Crystal & Space group & Functional & Remark & Result & experiment \\
\hline
ErGa2 & P6/mmm, no. 191 & DFT-r2SCAN & - & energy above the hull (EAH) 0.0 meV per atom; DOS at EF 0.34 per eV per atom; Sommerfeld constant without mass enhancement 2.43 mJ/(mol K²); theoretical density 8.42 g/cc & - \\
MgTi2Pt2CuZn2 & P-4m2, no. 115 & DFT-r2SCAN & - & energy above the hull (EAH) 71 meV per atom; cohesive energy of the solid 4.22 eV atom⁻¹; DOS at EF 0.54 per eV per atom; Sommerfeld constant without mass enhancement 10.24 mJ/(mol K²); theoretical density 9.96 g/cc; formation enthalpy with spin-orbit coupling -0.558 eV atom⁻¹ & - \\
non-crystalline Al19.5Y14.8Zr4.7O60.9 & - & r2SCAN+rVV10 & a learned potential made the glass & phonon entropy at 300 K 2.07 k_B per atom; ZPVE 76.2 meV per atom & - \\
Cr23C6 & Fm-3m, no. 225 & DFT-r2SCAN & - & isochoric heat capacity CV at T = 50 K 55 J/(mol K); isochoric heat capacity CV at T = 100 K 249 J/(mol K); isochoric heat capacity CV at T = 200 K 496 J/(mol K); isochoric heat capacity CV at T = 298 K 597 J/(mol K); isochoric heat capacity CV at T = 600 K 687 J/(mol K); isochoric heat capacity CV at T = 1000 K 710 J/(mol K) & heat capacity 628.12 J/(mol K) (298.15 K) \\